{"compound": "C4H5N3O5", "space_group": "P-1", "system": "-3.6% biaxial strain in the (001) plane, other dimensions held", "method": "SOGGA", "computed smallest direct gap [eV]": 2.612}
{"compound": "Mg6Pb2SSe4Te3", "space_group": "Fmm2", "method": "r²SCAN", "computed smallest direct gap [eV]": 1.719}